DFT results

4H-SiC, O$_{i}$ migration, doubly negative by HSE06 (remark: this method missed its lab check) → migration barrier (within the (0 0 1) plane) 3.10 eV
chalcopyrite ZnSnP2 in I-42d by optB88-vdW → energy of formation -0.22 eV per atom [lab value: formation enthalpy -86.6 kJ/mol, or -0.224 eV/atom]